Computed values

Compound & Space group & Method & Result \\
\hline
V-Pd-Pt compound VPd$_{5}$Pt$_{5}$ & P1 & DFT (r2SCAN) & E_above_hull 45 meV/atom; cohesive energy per atom 5.05 eV atom⁻¹; density of states at the Fermi energy 1.02 per eV per atom; unenhanced Sommerfeld coefficient γ 26.3 mJ/(mol K²); density 15.8 g/cm3; heat of formation with spin-orbit effects included -0.181 eV atom⁻¹ \\
RbV$_{3}$Cl$_{12}$ (rubidium vanadium chloride) & P$\bar{3}$ & r²SCAN+U+rVV10 & E_above_hull 93 meV/atom; density of states at the Fermi energy 0.68 per eV per atom; unenhanced Sommerfeld coefficient γ 25.4 mJ/(mol K²); density 2.20 g/cm3 \\
Ni-Ru-Rh compound Ni$_{2}$RuRh & I$\bar{4}$m2 & DFT (r2SCAN) & E_above_hull 74 meV/atom; cohesive energy per atom 5.19 eV atom⁻¹; density of states at the Fermi energy 0.96 per eV per atom; unenhanced Sommerfeld coefficient γ 9.08 mJ/(mol K²); density 11.07 g/cm3 \\
PbBi$_{2}$RuO$_{8}$ (lead bismuth ruthenium oxide) & P2/m & DFT (r2SCAN) & E_above_hull 77 meV/atom; cohesive energy per atom 4.07 eV atom⁻¹; density of states at the Fermi energy 0.11 per eV per atom; unenhanced Sommerfeld coefficient γ 3.1 mJ/(mol K²); density 8.20 g/cm3; heat of formation with spin-orbit effects included -0.942 eV atom⁻¹ \\